| crystal | space group | case | method | remark | result |
|---|---|---|---|---|---|
| KAlPaN3 | Cmcm | - | DFT-r2SCAN | - | average volume per atom 18 A^3/atom |
| AgMg2InTe4 | I-42m | Sm on Ag's site | DFT-HSE06 | further charges may be stable; 4f levels left out | charge-state transition level (2+/1+) referenced to the VBM 1.51 eV; charge-state transition level (2+/1+) under the CBM 0.55 eV; charge-state transition level (1+/0) referenced to the VBM 2.00 eV; charge-state transition level (1+/0) under the CBM 0.06 eV |